Calculated properties

Fe6In7GaO21 (P63/m), double counting: following, kelvin: 600 | PBEsol+DMFT at 600 K | smaller of the magnetic-ion shares of the valence and conduction band edge states in DMFT, taken as 0 when no gap exists or a wide band sets it: 0.00 %
Nb2CoPd9 (I4/mmm), double counting: fixed, bands: r2scan, kelvin: 600 | r2SCAN+DMFT at 600 K with a fixed double counting | smaller of the magnetic-ion shares of the valence and conduction band edge states in DMFT, taken as 0 when no gap exists or a wide band sets it: 0.00 %
monoclinic FeS (P2/c, #13), double counting: fixed, bands: r2scan, kelvin: 600 | r2SCAN+DMFT at 600 K with a fixed double counting | smaller of the magnetic-ion shares of the valence and conduction band edge states in DMFT, taken as 0 when no gap exists or a wide band sets it: 0.00 %
tetragonal Mo2N (I41/amd, #141) | r2SCAN+DMFT at 600 K | smaller of the magnetic-ion shares of the valence and conduction band edge states in DMFT, taken as 0 when no gap exists or a wide band sets it: 0.00 %